DFT results

With DFT (r2SCAN), we obtain for cubic HfFe₄Au (F4̄3m) a mean Bader charge on hafnium atoms of 1.62 e, a mean Bader charge on iron atoms of -0.15 e and a mean Bader charge on gold atoms of -1.02 e.